* KNbO3 (Amm2): BSE on r2SCAN O K-edge linear dichroism 1.58 Mb, E_CBM − E_peak for the first O K-edge XANES peak (BSE) 0.7 eV